{"formula": "C28H20Br2HgN8O2", "sg": "P-1", "case": "Cl substituting for O", "xc": "r2SCAN+rVV10 with HSE06 band edges", "remark": "further charges may be stable", "ZPL of the conduction-band-to-defect transition (initial charge state +1) [eV]": 1.68, "lattice reorganization energy λ (e⁻ capture, initial q = +1) [eV]": 0.36, "⟨ħω⟩ (e⁻ capture, initial q = +1) [meV]": 126, "vertical emission energy for radiative electron capture by the +1 state [eV]": 1.32, "PL FWHM (300 K, electron capture, initial charge +1) [eV]": 0.50}